Simulation summary

cubic PtCo3 (space group Pm-3m, #221) / PBEsol / unit cell volume 46.83 Å³ / number of formula units Z 1
tetragonal ZnHfO3 (space group I4/mcm, #140) / LDA / unit cell volume (20 atoms) 235.2 Å³